r2SCAN+rVV10 gives triclinic C6H12Cl2HgN4O3 [P-1] an electrons per atom (filled shells, Hg 5d) of 9.9, a band centre from the valence band top (filled shells, Hg 5d) of -5.32 eV, an electrons per atom (filled shells, C 2p) of 2.4, a band centre from the valence band top (filled shells, C 2p) of -5.81 eV, an electrons per atom (filled shells, O 2p) of 4.7 and a band centre from the valence band top (filled shells, O 2p) of -3.21 eV. r2SCAN gives orthorhombic LaYIr2Ge4 [Immm] an electrons per atom (filled shells, La 5d) of 2.1, a band centre from the Fermi level (filled shells, La 5d) of -2.51 eV, an electrons per atom (filled shells, La 4f) of 0.2, a band centre from the Fermi level (filled shells, La 4f) of -1.88 eV, an electrons per atom (filled shells, Y 4d) of 2.2 and a band centre from the Fermi level (filled shells, Y 4d) of -2.99 eV. r2SCAN gives tetragonal TiNbPdAl [P4mm] an electrons per atom (filled shells, Al 3p) of 2.2 and a band centre from the Fermi level (filled shells, Al 3p) of -3.67 eV. r2SCAN predicts that monoclinic Ca2(Cl2)(SO4)2 [C2/m] has an electrons per atom (filled shells, S 3p) of 1.2, a band centre from the valence band top (filled shells, S 3p) of -6.05 eV, an electrons per atom (filled shells, Cl 3p) of 4.8, a band centre from the valence band top (filled shells, Cl 3p) of -2.69 eV, an electrons per atom (filled shells, O 2p) of 5.0 and a band centre from the valence band top (filled shells, O 2p) of -2.71 eV. r2SCAN predicts that In2TiO5 [Pnma] has an electrons per atom (filled shells, O 2p) of 4.9 and a band centre from the valence band top (filled shells, O 2p) of -1.97 eV. r2SCAN predicts that W2Zn9Ga3 [P-3m1] has an electrons per atom (filled shells, Ga 4p) of 2.5 and a band centre from the Fermi level (filled shells, Ga 4p) of -4.47 eV. r2SCAN+rVV10 predicts that trigonal PdAu2Sb6 [P-31m] has an electrons per atom (filled shells, Sb 5p) of 3.3 and a band centre from the Fermi level (filled shells, Sb 5p) of -3.42 eV. r2SCAN+rVV10 gives orthorhombic NiMn2Te2 [Ibam] an electrons per atom (filled shells, Ni 3d) of 9.0, a band centre from the valence band top (filled shells, Ni 3d) of -1.93 eV, an electrons per atom (filled shells, Mn 3d) of 5.4, a band centre from the valence band top (filled shells, Mn 3d) of -3.84 eV, an electrons per atom (filled shells, Te 5s) of 1.8 and a band centre from the valence band top (filled shells, Te 5s) of -12.62 eV. r2SCAN gives tetragonal Sr2MnPt3Sb4 [P-4m2] an electrons per atom (filled shells, Sb 5p) of 3.8 and a band centre from the Fermi level (filled shells, Sb 5p) of -3.67 eV. r2SCAN predicts that orthorhombic Mg2MnAl3 [Cmcm] has an electrons per atom (filled shells, Mn 3d) of 5.9, a band centre from the Fermi level (filled shells, Mn 3d) of -2.51 eV, an electrons per atom (filled shells, Al 3p) of 2.8 and a band centre from the Fermi level (filled shells, Al 3p) of -3.49 eV. r2SCAN+U predicts that triclinic MgTi2O4 [P1] has an electrons per atom (filled shells, Ti 3d) of 2.1, a band centre from the valence band top (filled shells, Ti 3d) of -3.64 eV, an electrons per atom (filled shells, O 2p) of 5.1 and a band centre from the valence band top (filled shells, O 2p) of -5.23 eV. r2SCAN predicts that rhombohedral WPd2Au [R-3m] has an electrons per atom (filled shells, W 5d) of 4.8, a band centre from the Fermi level (filled shells, W 5d) of -2.97 eV, an electrons per atom (filled shells, Pd 4d) of 9.2, a band centre from the Fermi level (filled shells, Pd 4d) of -3.19 eV, an electrons per atom (filled shells, Au 5d) of 9.7 and a band centre from the Fermi level (filled shells, Au 5d) of -4.44 eV. r2SCAN predicts that K4V2O5Se2 [C2/m] has an electrons per atom (filled shells, K 3p) of 6.0, a band centre from the valence band top (filled shells, K 3p) of -13.14 eV, an electrons per atom (filled shells, V 3d) of 3.1, a band centre from the valence band top (filled shells, V 3d) of -3.97 eV, an electrons per atom (filled shells, O 2p) of 4.8 and a band centre from the valence band top (filled shells, O 2p) of -3.51 eV. r2SCAN+U predicts that orthorhombic PbMgNiO4 [Imma] has an electrons per atom (filled shells, Pb 6s) of 0.9, a band centre from the valence band top (filled shells, Pb 6s) of -7.58 eV, an electrons per atom (filled shells, Pb 6p) of 0.9, a band centre from the valence band top (filled shells, Pb 6p) of -4.22 eV, an electrons per atom (filled shells, Ni 3d) of 8.2 and a band centre from the valence band top (filled shells, Ni 3d) of -2.61 eV. r2SCAN gives tetragonal LiY2AlO [P4/mmm] an electrons per atom (filled shells, Y 4d) of 1.9, a band centre from the Fermi level (filled shells, Y 4d) of -2.34 eV, an electrons per atom (filled shells, Al 3p) of 2.7, a band centre from the Fermi level (filled shells, Al 3p) of -1.35 eV, an electrons per atom (filled shells, O 2p) of 5.0 and a band centre from the Fermi level (filled shells, O 2p) of -5.45 eV. r2SCAN+U predicts that triclinic Ca2FeTeO6 [P-1] has an electrons per atom (filled shells, Fe 3d) of 6.2, a band centre from the valence band top (filled shells, Fe 3d) of -3.35 eV, an electrons per atom (filled shells, Te 5s) of 0.7, a band centre from the valence band top (filled shells, Te 5s) of -10.81 eV, an electrons per atom (filled shells, Te 5p) of 1.2 and a band centre from the valence band top (filled shells, Te 5p) of -6.93 eV. r2SCAN+rVV10 predicts that Ba2ThZrS6 [P21/c] has an electrons per atom (filled shells, S 3p) of 4.9 and a band centre from the valence band top (filled shells, S 3p) of -1.46 eV. r2SCAN predicts that rhombohedral SrPd4CuSb2 [R-3m] has an electrons per atom (filled shells, Pd 4d) of 9.5, a band centre from the Fermi level (filled shells, Pd 4d) of -3.12 eV, an electrons per atom (filled shells, Cu 3d) of 9.8, a band centre from the Fermi level (filled shells, Cu 3d) of -2.25 eV, an electrons per atom (filled shells, Sb 5s) of 1.6 and a band centre from the Fermi level (filled shells, Sb 5s) of -10.05 eV. r2SCAN gives tetragonal La5Rh2Sb [I4/mcm] an electrons per atom (filled shells, Sb 5s) of 1.5, a band centre from the Fermi level (filled shells, Sb 5s) of -9.47 eV, an electrons per atom (filled shells, Sb 5p) of 3.7 and a band centre from the Fermi level (filled shells, Sb 5p) of -2.76 eV. r2SCAN+rVV10 predicts that SnGe2I6 [C2/m] has an electrons per atom (filled shells, Sn 5s) of 2.0, a band centre from the valence band top (filled shells, Sn 5s) of -5.43 eV, an electrons per atom (filled shells, Sn 5p) of 1.7, an electrons per atom (filled shells, Ge 4s) of 2.0, a band centre from the valence band top (filled shells, Ge 4s) of -6.85 eV and an electrons per atom (filled shells, Ge 4p) of 1.9. r2SCAN predicts that EuPtGa [Pnma] has an electrons per atom (filled shells, Eu 5d) of 1.8, a band centre from the Fermi level (filled shells, Eu 5d) of -3.12 eV, an electrons per atom (filled shells, Eu 4f) of 6.8, a band centre from the Fermi level (filled shells, Eu 4f) of -0.39 eV, an electrons per atom (filled shells, Pt 5d) of 9.0 and a band centre from the Fermi level (filled shells, Pt 5d) of -3.38 eV. r2SCAN predicts that rhombohedral chromium(III) sulfide [R-3] has an electrons per atom (filled shells, Cr 3d) of 4.7, a band centre from the valence band top (filled shells, Cr 3d) of -2.27 eV, an electrons per atom (filled shells, S 3p) of 4.7 and a band centre from the valence band top (filled shells, S 3p) of -3.07 eV. r2SCAN gives tetragonal YSc12In3 [P4/mmm] an electrons per atom (filled shells, Y 4d) of 2.5, a band centre from the Fermi level (filled shells, Y 4d) of -0.96 eV, an electrons per atom (filled shells, Sc 3d) of 1.8, a band centre from the Fermi level (filled shells, Sc 3d) of -0.97 eV, an electrons per atom (filled shells, In 5s) of 1.3 and a band centre from the Fermi level (filled shells, In 5s) of -5.84 eV. r2SCAN gives monoclinic Ni2SbAs3 [Pm] an electrons per atom (filled shells, As 4s) of 1.8, a band centre from the Fermi level (filled shells, As 4s) of -11.18 eV, an electrons per atom (filled shells, As 4p) of 3.5 and a band centre from the Fermi level (filled shells, As 4p) of -3.67 eV.